Computed values

## Ga3O7P (space group R3m, no. 160)
r2SCANh results
volume of the unit cell (hexagonal axes, 33 atoms): 361.7 Å³

## NaBiS2 (space group R-3m)
PET-OMat-S+D3(BJ) (machine-learned potential) results
volume of the conventional unit cell (hexagonal axes): 278.4 Å³
number of formula units Z: 3

## TaRuIrCo (space group Pmmm)
r²SCAN results
volume of the conventional unit cell (4 atoms): 55.22 Å³
volume per atom: 13.81 Å³

## TiHfSi2C4 (space group P3m1, no. 156)
PET-OMAD-S (machine-learned potential) results
conventional cell volume: 98.62 Å³
number of formula units Z: 1
volume per atom: 12.33 Å³